First-principles data

[r2SCAN with HSE06 band edges] chalcopyrite CdSiAs2 in I-42d, tetragonal, interstitial H atom (H_i): ε(-1/+1) − E_v = 0.84 eV, E_c − ε(-1/+1) = 0.59 eV
[r2SCAN] Er7Au2Te2 in C2/m, monoclinic: bulk elastic modulus = 67 GPa
[HSE06] Ba2Mg6Sn3(10-10) surface in P-62m, hexagonal, 7.6-Å-thick slab: calculated band gap = 0.00 eV
[HSE06] melt-quenched amorphous ZrO2, O-site P (P_O) (remark: this method failed its lab check; a learned potential made the glass): standard deviation over sites of the +1/0 transition level above the valence band edge = 0.36 eV, standard deviation over sites of the 0/-1 transition level above the valence band edge = 0.21 eV, standard deviation over sites of the +1/-1 transition level above the valence band edge = 0.27 eV
[HSE06 + spin-orbit coupling] wurtzite InP in P6_3mc, hexagonal: 900 K conductivity-to-relaxation-time ratio (undoped) = 0.00050 ×10¹⁸ per Ω m s
[r2SCAN] SmSF in P4/nmm, tetragonal, 600 K: intragrain lattice thermal conductivity along a for a grain size of 100 nm = 2.3 W/m-K, intragrain lattice thermal conductivity along b for a grain size of 100 nm = 2.3 W/m-K, c-axis lattice thermal conductivity of a single 100 nm grain = 1.9 W/m-K
[r2SCAN] CaYIr4Ge4 in P4/mmm, tetragonal: imaginary part of the dielectric constant due to interband transitions at 3 eV = 12, imaginary part of the dielectric constant due to interband transitions at 5 eV = 9.3
[r2SCAN+rVV10] RbIn5I6 in C2/m, monoclinic: mean Rb Bader volume = 29.4 Å³, mean In Bader volume = 32.8 Å³, mean I Bader volume = 52.0 Å³
[r2SCAN] Pd2ZnAl in P4/mmm: imaginary part of the dielectric constant due to interband transitions at 0.5 eV = 72, imaginary part of the dielectric constant due to interband transitions at 0.75 eV = 17, imaginary part of the dielectric constant due to interband transitions at 1 eV = 7.1, imaginary part of the dielectric constant due to interband transitions at 1.25 eV = 3.9, imaginary part of the dielectric constant due to interband transitions at 1.5 eV = 2.6, imaginary part of the dielectric constant due to interband transitions at 2 eV = 3.0
[r2SCAN] SnAs2O4 in P2_1/c, monoclinic: single-crystal elastic constant C46 = 0.9 GPa
[PBEsol] Sr2NiPdS4 in C2/m: average volume per atom = 21.7 Å3/atom
[r2SCAN] BaLu2S4 in Pnma, orthorhombic: average phonon frequency of the Ba atoms = 94 cm^-1, average phonon frequency of the Lu atoms = 103 cm^-1, average phonon frequency of the S atoms = 229 cm^-1
[r2SCAN+rVV10] C14H10Br2N2 in P2_1/c, monoclinic: energy separation between the two highest valence bands = 0.00 eV
[an estimate of Ce³⁺'s light (r2SCAN+U ΔSCF and a learned potential's force constants, scaled to measurement)] Ca2Al2SiO7 in Cc (remark: in a strongly distorted host): estimated photon energy of 5d → 4f emission from trivalent cerium = 3.41 eV
[HSE06] SrGa2O4 in P21, interstitial H: ε(-1/+1) − E_v = 4.13 eV, E_c − ε(-1/+1) = 0.68 eV
[r2SCAN] RbOsV2O8 in C2/m, monoclinic: mean Rb Bader volume = 27.1 Å³, mean Os Bader volume = 10.5 Å³, mean V Bader volume = 7.9 Å³, mean O Bader volume = 17.1 Å³
[r2SCAN] Sr2MgRh4As3 in P-4m2, tetragonal: mean Sr Bader volume = 17.2 Å³, mean Mg Bader volume = 6.0 Å³, mean Rh Bader volume = 21.6 Å³, mean As Bader volume = 20.1 Å³
[r2SCAN+U+rVV10 shifted to the HSE06 gap] RbTiCl4 in C2/c, monoclinic: n(589 nm) at 50° from c = 1.71, b-axis refractive index at 589 nm = 1.77, refractive index for 589 nm light polarised at an angle of 19° to the a-axis = 1.79
[r2SCAN] InGaN2 in Pmc21: frequency of the strongest Raman-active phonon = 600 cm^-1, percentage of the total Raman spectral area in the strongest line = 15, Raman efficiency (strongest line) = 180 ×10⁻⁹ per cm per sr, differential Raman cross section per unit volume summed over all lines = 1200 ×10⁻⁹ per cm per sr, average high-frequency dielectric constant ε_∞ = 6.72
[mBEEF] ZnBi2 in P-3m1, trigonal: average volume per atom = 27.2 Å3/atom
[r2SCAN+rVV10 with HSE06 band edges] C2/m TaAs2(100) on R-3c LaAlO3(11-20) (remark: this method failed a lab check: a barrier's change between two metals on one substrate): Φ_Bn = 1.74 eV, Φ_Bp = 3.50 eV
[r2SCAN] CeTh4O10 in R-3m, rhombohedral: electric field gradient (EFG) V_zz at cerium nuclei = -3.32 ×10²¹ V/m², (V_xx − V_yy)/V_zz at the Ce site = 0.00
[HSE06] Tl2Sr(SeO4)2 in R-3m, rhombohedral: calculated min. direct gap = 5.45 eV, calculated energy gap including spin-orbit interaction = 5.04 eV, calculated lowest direct bandgap including spin-orbit interaction = 5.32 eV
[HISS] Sc4S in R-3m, rhombohedral: lowest zone-centre optic mode frequency (negative when imaginary) = 81.41 cm^-1